Be2GeSiP4 in I-4 | r2SCAN+rVV10 | unit-cell volume: 271.7 Å³ | number of formula units Z: 2
W4GaGeC2 in P-6m2 | MACE-MPA-0 (machine-learned potential) | unit-cell volume (8 atoms): 104.3 Å³